Computed values

AlCoSe3 (space group Cmc21) by GGA-PBEsol => unit cell volume 360.0 Å³, number of formula units Z 4, volume per atom 18.00 Å³
SnZr3 (space group I4/mmm) by HISS => unit cell volume 180.1 Å³, number of formula units Z 2
YO2 (space group P42/mnm) by MACE-MPA-0 (machine-learned potential) => unit cell volume 99.06 Å³, number of atoms in the cell 6
PbCaFeNbO6 (space group F-43m) by GGA-PBE => unit cell volume (Z = 4) 489.1 Å³
Mg2Cd3S4Se (space group R3m) by GGA-PBEsol => unit cell volume (hexagonal axes) 734.8 Å³, number of atoms in the cell 30
Cs2BaCd2O4 (space group C2/m) by SevenNet-l3i5 (machine-learned potential) => unit cell volume 432.0 Å³, number of atoms in the cell 18
La2SnO4 (space group P21/c) by r2SCAN+rVV10 => unit cell volume (56 atoms) 1014 Å³
K4Cr4Te7Se (space group R3m) by r2SCAN+rVV10 => unit cell volume (hexagonal axes, 48 atoms) 1358 Å³
Nb5Ga3 (space group I4/mcm) by LAK => unit cell volume (Z = 4) 561.3 Å³, volume per atom 17.54 Å³
LaPtBN (space group P4/nmm) by MACE-MPA-0 (machine-learned potential) => unit cell volume 117.5 Å³, number of formula units Z 2
Ti2Sn3S5Se5 (space group P3m1) by rev-vdW-DF2 => unit cell volume 347.7 Å³, number of formula units Z 1, volume per atom 23.18 Å³
Ga8P8Se31S (space group P1) by optB86b-vdW => unit cell volume (48 atoms) 1316 Å³, volume per atom 27.41 Å³